First-principles data

Formula	Symmetry	Theory	Result
Zr$_6$Rh$_2$Ag	I4/mcm	r2SCAN	unit cell volume (36 atoms) 727.2 Å³; volume per atom 20.20 Å³
C$_{14}$H$_8$N$_6$S$_2$	P$\bar{1}$	r2SCAN+rVV10	unit cell volume (Z = 2) 640.2 Å³; volume per atom 10.67 Å³
BiSCl	P2$_1$/m	r2SCAN+rVV10	unit cell volume (6 atoms) 157.4 Å³
Sm2Mn3Sb4S12	C2/m	vdW-DF-cx	unit cell volume 880.7 Å³; number of atoms in the cell 42; volume per atom 20.97 Å³
ZrTa$_3$Pt$_2$Ge$_4$	Cm	PBEsol	unit cell volume 331.4 Å³; number of formula units Z 2
cubic CsSrBr$_3$	Pm$\bar{3}$m	PBE	unit cell volume 219.2 Å³; number of atoms in the cell 5
zinc-blende ZnSe	F-43m	PBE	unit cell volume (Z = 4) 190.6 Å³
PbCu$_2$SiS$_4$	Pmn2$_1$	r2SCAN+rVV10	unit cell volume 322.9 Å³; number of formula units Z 2; volume per atom 20.18 Å³
Bi$_3$Sb	R3m	r2SCAN	unit cell volume (hexagonal axes) 427.2 Å³; number of formula units Z 3
CaDyReH$_6$	F$\bar{4}$3m	r2SCAN	unit cell volume 365.8 Å³; number of formula units Z 4
HfTiSn$_2$S$_4$Se$_4$	P1	HSE06+D3(BJ)	unit cell volume (12 atoms) 268.4 Å³
Zr$_2$In$_3$	P4/m	PET-OMat-S (machine-learned potential)	unit cell volume 224.5 Å³; number of atoms in the cell 10